Q: What does r²SCAN give for a rhombohedral Ba$_{3}$Gd$_{4}$O$_{9}$(10-11) slab (R32, No. 155) (O-terminated, with BaO beneath)?
A: The surface energy is 1.17 J/m2.

Task: estimate the the relaxation of a second structure type (r2SCAN) result for 2H-zinc(II) sulfide.
Answer: calculated Kohn–Sham gap of the NaCl-type polymorph relative to the original structure -2.65 eV and volume change on transformation to the rock-salt structure -17.2 %

Task: estimate the PET-OMAD-S (machine-learned potential) result for tetragonal Cu$_{3}$NbTaTi$_{3}$ (P4mm, No. 99).
Answer: softest optical mode frequency at q = 0 (negative if unstable) 101.1 cm⁻¹

Task: estimate the r2SCAN+rVV10 result for Im-3m Nb(110) on F-43m GaAs(110).
Answer: minimum distance across the interface d$_{min}$ 2.59 Å and interface dipole potential step ΔV 0.263 eV

Q: What does r²SCAN give for orthorhombic B$_{4}$MoNi$_{2}$ (Immm, No. 71)?
A: The 4d-projected local density of states at the Fermi level per eV per molybdenum atom is 0.75, the 3d-projected local density of states at the Fermi level per eV per nickel atom is 0.68 and the 2p-projected local density of states at the Fermi level per eV per boron atom is 0.16.

Task: estimate the SevenNet-0 (machine-learned potential) result for VFe2Si (F-43m).
Answer: bulk modulus B 137 GPa

Task: estimate the r2SCAN+U result for rhombohedral F$_{6}$NiPd (R-3, No. 148).
Answer: bulk modulus B 50 GPa

Q: What does a dielectric-dependent hybrid+SOC give for the junction between β-Al$_{0.75}$In$_{0.5}$Ga$_{0.75}$O$_{3}$ and β-Ga$_{2}$O$_{3}$, (−201) orientation, at the in-plane lattice constant of β-Al$_{0.75}$In$_{0.5}$Ga$_{0.75}$O$_{3}$?
A: The electron barrier from β-Al$_{0.75}$In$_{0.5}$Ga$_{0.75}$O$_{3}$ into β-Ga$_{2}$O$_{3}$ is -0.372 eV, the calculated energy gap of β-Al$_{0.75}$In$_{0.5}$Ga$_{0.75}$O$_{3}$ is 4.957 eV and the calculated energy gap of β-Ga$_{2}$O$_{3}$ is 4.779 eV.

Task: estimate the r²SCAN result for orthorhombic Se$_{2}$SiY$_{3}$ (Immm, No. 71).
Answer: colour parameter L* 63, a* value 0.00, b* 0.00 and chroma (C*$_{ab}$) 0.00

Task: estimate the r²SCAN result for tetragonal Ge$_{2}$Mn$_{2}$Np (I4/mmm, No. 139).
Answer: largest on-site spin moment (sphere-integrated) 3.83 μ_B

Task: estimate the r²SCAN result for rhombohedral Co$_{3}$Ni$_{2}$ (R-3m, No. 166).
Answer: logarithmic derivative of the magnetic moment with respect to volume 0.45 and B 225 GPa

Task: estimate the r2SCAN+rVV10 result for (ZrO$_{2}$)$_{0.683}$(Ta$_{2}$O$_{5}$)$_{0.162}$(SiO$_{2}$)$_{0.12}$(Nb$_{2}$O$_{5}$)$_{0.036}$ glass (remark: a learned potential made the glass).
Answer: density 5.80 g/cm^3